DFT results

compound  space group  theory  remark  result
tetragonal BaMgGe  P4/nmm, No. 129  HSE06 + spin-orbit coupling  -  intrinsic S at T = 300 K (DOS scattering model) 4 μV/K; intrinsic S at T = 600 K (DOS scattering model) 0 μV/K; intrinsic S at T = 900 K (DOS scattering model) -5 μV/K
tetragonal Ag2HgSiS4  I-42m, No. 121  r²SCAN + spin-orbit coupling  The undoped crystal's own electrons and holes change the coefficient by 10 μV/K or more up to 10¹⁹ per cm³ at 900 K, and the second set's often at heavier doping and lower temperature too. Those values hang on the gap, and on giving electrons and holes the same relaxation time. r2SCAN usually makes a gap too narrow. HSE06 gives these bands a gap of 1.53 eV  intrinsic S at T = 600 K (DOS scattering model) -652 μV/K; intrinsic S at T = 900 K (DOS scattering model) -428 μV/K